[DFT (r2SCAN)] Sr3Co4Sn4 (I-43m): net spin moment = 0.3 Bohr magnetons per atom